First-principles data

We ran r2SCAN with HSE06 band edges on the a-SiO2/AuIr interface (remark: a learned potential made the glass; doubtful) and found that its ΦBp is 4.54 eV. When gadolinium vanadate (I4_1/a, No. 88) (evaluated at temperature T = 600 K) is calculated with DFT-r2SCAN, the κL is 3.3 W/m·K, the κ_lat without phonon-isotope scattering is 3.4 W/m·K, the lattice thermal conductivity at a grain size of 100 nm is 2.8 W/m·K, the phonon thermal diffusivity is 1.1 mm²/s, the isochoric volumetric heat capacity is 3.11 MJ/(m³ K) and the heat-capacity-weighted mean anharmonic linewidth relative to frequency (%) is 3.5.